PtAgCu3 (Cm) by EAM (force field) => cell volume V 133.1 Å³, number of atoms in the cell 10
antimony tribromide (R-3) by r2SCAN+D3(BJ) => volume of the unit cell (hexagonal axes, 24 atoms) 853.8 Å³
MgInAlSiO6 (R3) by DFT (r2SCAN) => unit cell volume (hexagonal axes) 278.1 Å³, number of atoms in the cell 30
Ca3AsPO8 (R3m) by PBE+D3(BJ) => unit-cell volume (hexagonal axes, 39 atoms) 472.9 Å³
Y4Sb3As (Pm-3m) by PET-OMAD-S (machine-learned potential) => cell volume (8 atoms) 219.6 Å³
Zn3CoTaN4 (Pm) by DFT (r2SCAN) => volume of the unit cell (Z = 8) 1036 Å³, volume per atom 14.39 Å³
Sb2AgTe4 (P3m1) by r2SCAN+rVV10 => cell volume (Z = 1) 220.8 Å³
Ti3Ta2C4 (C2/m) by DFT (r2SCAN) => volume of the unit cell 208.1 Å³, number of atoms in the cell 18, volume per atom 11.56 Å³
Ge2SnSe2Te (Imm2) by PET-MAD-S 1.6 (machine-learned potential) => volume of the unit cell 317.2 Å³, number of atoms in the cell 12
RbO3I (R3m) by DFT (r2SCAN) => unit cell volume (hexagonal axes) 278.4 Å³, number of atoms in the cell 15
Zn2AlGaP2O2 (Pc) by MACE-MPA-0 (machine-learned potential) => unit-cell volume 253.3 Å³, number of formula units Z 2
KScZr2O6 (Amm2) by MACE-MPA-0+D3(BJ) (machine-learned potential) => unit cell volume (Z = 2) 289.4 Å³
Ba2AuIn3 (Cm) by DFT (r2SCAN) => volume of the unit cell (12 atoms) 373.6 Å³
Bi3Mn2O7 (P2_1) by r2SCAN+U => volume of the conventional unit cell 350.2 Å³, number of atoms in the cell 24
In3AlPAs3 (P3m1) by DFT (PBEsol) => cell volume V 208.8 Å³, number of formula units Z 1, volume per atom 26.10 Å³
Rh13Ir3 (Amm2) by DFT (r2SCAN) => unit cell volume (32 atoms) 443.2 Å³, volume per atom 13.85 Å³
K2TaNbO6 (Pm) by MACE-MPA-0+D3(BJ) (machine-learned potential) => unit cell volume 130.8 Å³, number of formula units Z 1
CdBiSeS (R3m) by DFT (PBEsol) => cell volume (hexagonal axes, 12 atoms) 289.3 Å³
Sc4RuCu2 (R-3m) by DFT (r2SCAN) => cell volume V (hexagonal axes) 392.1 Å³, number of formula units Z 3, volume per atom 18.67 Å³
NpCuSe2 (P2_1/c) by PET-OMat-S (machine-learned potential) => unit cell volume (Z = 4) 348.8 Å³, volume per atom 21.80 Å³
GeSi3 (P-4m2) by AM05 => conventional cell volume 83.95 Å³, number of formula units Z 1, volume per atom 20.99 Å³
MgMo2O2(PO4)2 (P1) by r2SCAN+U => cell volume 187.8 Å³, number of formula units Z 1, volume per atom 12.52 Å³
NiAs-type rhodium monotelluride by MACE-MPA-0 (machine-learned potential) => volume of the unit cell (4 atoms) 82.42 Å³
TlSbO3 (R-3) by DFT (r2SCAN) => volume of the unit cell (hexagonal axes) 548.7 Å³, number of formula units Z 6